Simulation summary

Q: What does PBEsol+DMFT give for a (10$\bar{1}$1)-oriented intermetallic CoCu surface (R$\bar{3}$m) (t$_{film}$ = 6.4 Å)?
A: The electronic heat capacity coefficient γ is 25.08 mJ/(mol K²).